Q: What does DFT-r2SCAN give for the LaH2/β-Ga2O3(100) interface?
A: The interfacial energy is -3.44 J m-2.